DFT results

HSE06 run on Pu3NpK4O12 in C2/m, #12 finished: computed VBM–CBM gap = 1.95 eV
WC run on BaAg2Ga in R-3m finished: computed VBM–CBM gap = 0.00 eV